Simulation summary

NbGaBr6 [R-3] was studied in r²SCAN, where its unit cell volume (hexagonal axes, 24 atoms) equals 759.6 Å³.